{"formula": "thio-LISICON Li4GeS4", "xc": "r2SCAN+rVV10", "unit cell volume [Å³]": 661.3, "number of formula units Z": 4, "volume per atom [Å³]": 18.37}
{"formula": "calcium arsenate fluoride", "sg": "P-1, No. 2", "xc": "DFT (r2SCAN)", "unit cell volume [Å³]": 560.3, "number of atoms in the cell": 42}